DFT results

## orthorhombic GeH₂SI₂ (space group Cmc2₁, No. 36)
r2SCAN+rVV10 results
I 5p orbital occupancy per atom: 5.3
band center ε_5p − E_VBM of occupied I states: -1.82 eV

## trigonal K₂BaMnV₂O₈ (space group P3̄m1, No. 164)
r2SCAN+U results
TCW: 8.8 K

## (100) orthorhombic GaAl₄PSb₄ surface (space group Imm2, No. 44), 6.4 Å thin film
HSE06 results
surface formation energy: 0.66 J/m^2

## As2O5 (space group P21/c)
HSE06 results
formation enthalpy: -1.06 eV per atom
lab value: As2O5 (amorphous): formation enthalpy = -925 kJ/mol (298.15 K)